According to r2SCAN+rVV10, a film of Cmcm ZrSi (010) on I-43d Sc4C3 (100) has a d_min (film–substrate) of 1.95 angstrom.
At the r2SCAN+rVV10 level, a film of Fddd BaAu2P4 (001) on F-43m GaN (110) shows a d_min (film–substrate) of 1.78 angstrom.
At the r2SCAN+rVV10 level, P4/mmm PdHg(101) on I41/a BaWO4(101) shows a d_min (film–substrate) of 2.55 angstrom and an interface dipole barrier of 1.45 eV.
According to r2SCAN+rVV10, a film of P63/mmc Ti2AlN (0001) on Cmce KO (111) has a d_min (film–substrate) of 3.46 angstrom and an interface dipole barrier of 2.81 eV.
At the r2SCAN+rVV10 level, a film of Pm-3m HoRh (100) on Fm-3m CaO (100) shows a d_min (film–substrate) of 2.16 angstrom and an interface dipole barrier of 2.05 eV.
According to r2SCAN+rVV10, a film of Pnma PtSi (101) on I-42d CuInSe2 (101) has a d_min (film–substrate) of 2.30 angstrom and an interface dipole barrier of 0.24 eV.
According to r2SCAN+rVV10, P-6m2 WN(10-10) on Pbcn CaB2O4(001) has a d_min (film–substrate) of 1.62 angstrom and an interface dipole barrier of 1.26 eV.
At the r2SCAN+rVV10 level, a film of Pm-3m NbIr3 (111) on P42/mmc PtS (112) shows a d_min (film–substrate) of 2.29 angstrom and an interface dipole barrier of 0.22 eV.
According to r2SCAN+rVV10, P63/mmc NiAs(10-10) on P-4m2 InGaAs2(100) [zincblende (110)] has a d_min (film–substrate) of 2.46 angstrom and an interface dipole barrier of 0.63 eV.
According to r2SCAN+rVV10, a film of I41/amd Sn (100) on F-43m VFeSb (110) has a d_min (film–substrate) of 2.65 angstrom and an interface dipole barrier of -0.07 eV.
According to r2SCAN+rVV10, a film of I41md NbP (001) on Pnma PdGe (111) has a d_min (film–substrate) of 2.46 angstrom.
At the r2SCAN+rVV10 level, a film of I4/mmm WSi2 (001) on C2/m Y2Si2O7 (110) shows a d_min (film–substrate) of 1.75 angstrom and an interface dipole barrier of 1.82 eV.